- Au₂Fe₃ [I4/mmm]: r²SCAN mean Bader charge on iron atoms 0.29 e, mean Bader charge on gold atoms -0.43 e
- S₄Se₂Ti₂Zr [P3m1], cell parameters taken from Hf₂ZrS₄Se₂: rVV10 lowest Γ-point phonon frequency excluding acoustic modes (imaginary reported as negative) -103.6 cm-1